DFT results

rhombohedral Cs2La2CoS5 (R3m, No. 160) was studied in r2SCAN+rVV10, where its formation energy from the elements equals -1.77 eV per atom.